We ran r2SCAN+rVV10 on the Ga(100)/GeSe(100) interface (remark: this method failed a lab check: work of separation) and found that its W$_{sep}$ is 0.55 J m⁻².